Calculated properties

Within r2SCAN+rVV10, ZnS (P6222) is found to have a volume of the unit cell of 105.2 Å³ and a number of formula units Z of 3. In2AsSb (P3m1) was studied in PET-OMat-S+D3(BJ) (machine-learned potential), where its unit cell volume (12 atoms) equals 381.4 Å³. SrTaNO2 (I4cm) was studied in HSE06, where its unit cell volume (Z = 4) equals 263.1 Å³ and its volume per atom equals 13.15 Å³. Ba2GaAl (R3m) was studied in vdW-DF3-opt2, where its conventional cell volume (hexagonal axes) equals 460.8 Å³, its number of atoms in the cell equals 12 and its volume per atom equals 38.40 Å³.